Computed values

r2SCAN+U run on Ni0.25Fe0.75WO4 [P2/c, monoclinic], disordered solid solution finished: average magnitude of the local Fe spin moment (atomic spheres) = 3.43 μ_B, average magnitude of the local Ni spin moment (atomic spheres) = 1.71 μ_B
r²SCAN run on Ti0.5Cr0.5Rh3 [Pm-3m, cubic], disordered solid solution finished: average magnitude of the local Cr spin moment (atomic spheres) = 2.75 μ_B, average magnitude of the local Ti spin moment (atomic spheres) = 0.20 μ_B
r2SCAN+U run on YV0.5Mn0.5O3 [Pnma], random alloy finished: average magnitude of the local Mn spin moment (atomic spheres) = 3.49 μ_B, average magnitude of the local V spin moment (atomic spheres) = 1.41 μ_B
r²SCAN run on Ga0.733Mo0.267As [F-43m], random alloy finished: average magnitude of the local Mo spin moment (atomic spheres) = 1.61 μ_B